With GGA-PBEsol, we obtain for FeMnB2 (Amm2) ((001) plane strained biaxially by +4.5%, remaining dimensions unchanged) a lowest zone-centre optic mode frequency (negative when imaginary) of 216.9 cm-1.